1. monoclinic CuNbO3 [C2/m, #12]: r2SCAN+D3(BJ)-ATM (remark: doubtful) mean electronic relative permittivity 5.856, long-wavelength refractive index (mean over directions) 2.420